With r2SCAN, we obtain for monoclinic Pd₇Al₃ (No. 12) a hull distance of 1 meV atom⁻¹, a cohesive energy of 4.71 eV/atom, a density of states at the Fermi level of 0.29 per eV per atom, a bare Sommerfeld coefficient of 6.9 mJ/(mol K²) and a mass density of 9.51 g/cm³.